{"compound": "monoclinic C6H4B2Cl6N2Se", "space_group": "C2/c, monoclinic", "method": "r²SCAN+rVV10", "number of 2p electrons per carbon atom in filled states": 2.8, "occupied C 2p band center relative to the valence band maximum [eV]": -4.59, "number of 1s electrons per hydrogen atom in filled states": 0.7, "occupied H 1s band center relative to the valence band maximum [eV]": -5.19, "number of 2p electrons per boron atom in filled states": 1.3, "occupied B 2p band center relative to the valence band maximum [eV]": -4.50}